Calculated properties

Li2TaNbIr2Al2 (P-4m2) | r²SCAN | atomic volume: 14.4 Å³/atom
CdHgS2 (I-42d), (100) plane strained biaxially by +0.5% | GGA-PBEsol | elastic strain energy: 0.176 meV atom⁻¹ | mean in-plane normal stress in the tension-positive convention: 0.225 GPa
Y3NiLiCuAl3 (P-62c), +2.4% biaxial strain in the (0001) plane | HSE | theoretical energy band gap: 0.00 eV
Mg5Pd6Cu (Immm) | r²SCAN | reflectivity (450 nm): 55 % | reflectivity (550 nm): 60 % | reflectivity (633 nm): 67 % | reflectivity (650 nm): 67 %
SrPd2CuGa4 (R-3m) | r²SCAN | mean Bader basin volume V_Bader of Sr: 20.5 Å3 | mean Bader basin volume V_Bader of Pd: 21.0 Å3 | mean Bader basin volume V_Bader of Cu: 12.5 Å3 | mean Bader basin volume V_Bader of Ga: 17.8 Å3
Li2AuTaTe4 (P-42m), compare: mixture | LDA | volume in the local-density approximation: 30.21 Å³/atom | LDA formation energy: -0.452 eV atom⁻¹
GaAsSb (Sb fraction 0.5)/In0.0625Ga0.9375As0.4375Sb0.5625, coherently strained to (001)-oriented In0.0625Ga0.9375As0.4375Sb0.5625 | HSE06+SOC | conduction band lineup (In0.0625Ga0.9375As0.4375Sb0.5625 measured from GaAs0.5Sb0.5): -0.00814 eV | valence band lineup (GaAs0.5Sb0.5 measured from In0.0625Ga0.9375As0.4375Sb0.5625): -0.0143 eV | theoretical energy gap of GaAs0.5Sb0.5: 0.638 eV | theoretical energy gap of In0.0625Ga0.9375As0.4375Sb0.5625: 0.615 eV
Sc2Ru5GeSi2 (P4/mbm) | r²SCAN | real part ε1 of the complex permittivity for 633 nm light: 12 | imaginary dielectric function ε2(633 nm): 15
BaAgSeF (P4/nmm), Se vacancy | DD-RSH-CAM | trap level Et − Ev (2+/+): 1.23 eV | trap depth Ec − Et (2+/+): 1.78 eV | trap level Et − Ev (+/0): 1.33 eV | trap depth Ec − Et (+/0): 1.69 eV
Sr2(AsO4)Br (Pbcm) | r²SCAN | Br 4p PDOS per atom integrated over occupied states: 5.7 | Br 4p-band center vs. VBM (occupied states): -1.01 eV
TmAcWO6 (P312), Mg-on-Ac substitution, at the defect's most favorable μ limit | r2SCAN with HSE06 band edges | ΔHf (EF = E_VBM + Eg/2): 2.22 eV
amorphous zirconium-copper-titanium (39 at.% Zr, 33 at.% Cu and 28 at.% Ti) | r²SCAN (remark: a learned potential made the glass; some cells are partly ordered) | harmonic vibrational heat capacity per unit mass at 100 K: 0.239 J/(g K) | harmonic vibrational heat capacity per unit mass at 150 K: 0.294 J/(g K) | harmonic vibrational heat capacity per unit mass at 200 K: 0.319 J/(g K) | harmonic vibrational heat capacity per unit mass at 250 K: 0.331 J/(g K) | harmonic vibrational heat capacity per unit mass at 300 K: 0.339 J/(g K) | harmonic vibrational heat capacity per unit mass at 400 K: 0.346 J/(g K)